{"formula": "Pb2Fe", "sg": "Fmmm", "xc": "BLYP", "net magnetic moment [μB/formula unit]": 0.00}
{"formula": "Zn4Eu2SiGe3", "sg": "Amm2", "xc": "hybrid DFT (HSE06)", "remark": "another spin order may be lower", "net magnetic moment [μB/formula unit]": 14.09}